Simulation summary

Fe3Co3Mg2C2 (P4mm, #99) / DFT-LDA (remark: another spin order may be lower) / net moment 4.9 μB per formula unit